First-principles data

With MS1, we obtain for TaAl4 [No. 166] a calculated band gap of 0.00 eV.
Calculations on Cs2RbOsO4 [No. 5] with HSE06 hybrid DFT yield a calculated band gap of 1.71 eV.
With HSE06 hybrid DFT, we obtain for Ag2SiS3 [No. 36] a calculated band gap of 2.36 eV.
Calculations on CaAl2O4 [No. 63] with DD-r2SCANH yield a calculated band gap of 8.05 eV.
Calculations on Zn5Te4Se [No. 82] with G0W0 with spin-orbit coupling yield a calculated band gap of 2.18 eV.
With HSE06 hybrid DFT, we obtain for ScGaAl2N4 [No. 6] (-1.5% (100) biaxial strain, out-of-plane dimension fixed) a calculated band gap of 4.56 eV.
Calculations on Ba2NbO3N [No. 71] with HSE06 hybrid DFT yield a calculated band gap of 1.28 eV.
Calculations on BiRhRuO6 [No. 7] (NSP calculation) with r2SCAN+rVV10 yield a calculated band gap of 0.00 eV.
Calculations on RbTe2O6 [No. 12] with r2SCAN meta-GGA yield a calculated band gap of 1.06 eV.
With HSE06 hybrid DFT, we obtain for Fr2Au6Se3S [Cm] a calculated band gap of 2.51 eV.
With r2SCAN meta-GGA, we obtain for Ca4ErO(BO3)3 [No. 8] (remark: 4f levels left out) a calculated band gap of 5.14 eV.
With r2SCAN+rVV10, we obtain for RbCuTe [No. 12] a calculated band gap of 0.91 eV.